Simulation summary

Pt3Sc2Ta (Immm, No. 71) by PBEsol (remark: without LO-TO splitting) → highest zone-center phonon frequency 229 cm-1
GaHf3Mn2Sb2Zr (Amm2, No. 38) by PBEsol (remark: not the ground state) → volume 19.8 Å³/atom
calcium gallate (CaGa2O4) (Pna2_1, No. 33), O vacancy defect, site 4a: 0.09 0.13 0.52 by r²SCAN with HSE06 band edges (remark: further charges may be stable) → zero phonon line (hole capture at charge 0) 2.48 eV, relaxation energy (hole capture at charge 0) 1.36 eV, mean phonon energy (hole capture at charge 0) 43 meV, classical barrier to nonradiative capture (hole capture at charge 0) 0.23 eV, emission peak if radiative (hole capture at charge 0) 1.12 eV, emission width at 300 K (hole capture at charge 0) 0.69 eV
Mg2InTaN4 (I-42m) by r2SCAN → field gradient Vzz (Mg) -0.175 ×10²¹ V/m², field gradient's asymmetry (Mg) 0.00, quadrupole coupling size (Mg) 0.843 MHz, highest NQR line (Mg) 0.253 MHz, field gradient Vzz (In) 4.95 ×10²¹ V/m², field gradient's asymmetry (In) 0.00
AsCs5F2O4 (Amm2, No. 38) by r²SCAN + SOC → valence spin splitting 1 meV, conduction spin splitting 0.00 meV
AlGaO3 (Cmc2_1, No. 36) by HSE06+D3(BJ) → onset of strong absorption (10 per μm) 5.913 eV, reflectance at 589 nm 7.976 %, refractive index at 589 nm 1.787, extinction coefficient at 589 nm 0.000, refractive index at 193 nm 2.036, extinction coefficient at 193 nm 0.212
Ru2CoAg (P3m1), (11-20) surface, 5.4 Å film by PBEsol (remark: doubtful) → mean distance to the nearest neighbour 2.463 Å, distance between the film's outermost nuclei 4.299 Å, shortest distance between two atoms 2.302 Å
potassium thiogallate (KGaS2) (C2/c, No. 15) by r²SCAN+rVV10 → formation energy -1.25 eV/atom